We ran optB88-vdW on Sr2Mo2CP2 (space group C2/m) and found that its near-Fermi-level density of states (DOS, window half-width ≈ 0.2 eV) is 0.679 states/eV per atom. We ran r2SCAN+rVV10 with HSE06 band edges on As on Ge's site in SnGeTe2 (space group R3m) (in the growth that favours it most) (remark: further charges may be stable) and found that its formation energy ΔEf with the Fermi level at the center of the bandgap is 0.72 eV.